ordered LiGaTe1.5Se0.5 (space group C2)
functional: r²SCAN with spin–orbit coupling
valence-band spin-orbit splitting Δ_SO: 0.76 eV
valence-band spin-splitting energy: 6 meV
valence-band spin-splitting strength α_v: 0.19 eV Å
conduction-band spin splitting: 31 meV
linear spin-splitting coefficient of the conduction band: 0.52 eV Å

Cu2Ga2TeSe3 (space group C2)
functional: r²SCAN with spin–orbit coupling
valence-band spin-orbit splitting Δ_SO: 0.24 eV
valence-band spin-splitting energy: 7 meV
valence-band spin-splitting strength α_v: 0.48 eV Å
conduction-band spin splitting: 3 meV
linear spin-splitting coefficient of the conduction band: 0.47 eV Å